EuAg2Ga2 in I4/mmm / PET-OMat-S (machine-learned potential) / elastic constant C44 26.87 GPa / Poisson's ratio (Hill average) 0.362 / longitudinal speed of sound in a polycrystal 3.188 km/s / transverse speed of sound in a polycrystal 1.482 km/s / elastic Debye temperature 178.5 K
Sc₂Ag₂CrW₃O₁₆ in P4̄m2 / r²SCAN (remark: doubtful: the cell and its end members may not have kept one structure) / energy of mixing from ScAgCr2O8 and ScAgW2O8 in the I-4m2 structure -20.07 meV/atom
P6₃/mmc InSe(0001)/I4̄2d AgInS₂(101) heterojunction / r2SCAN+rVV10 with HSE06 band edges / valence offset (film less substrate) 0.40 eV / conduction offset (film less substrate) 0.07 eV
MgNi(OH)₂Cl₂ in P3m1 / r2SCAN+U+rVV10 / hole mass (in the ab plane) 1.7 m_e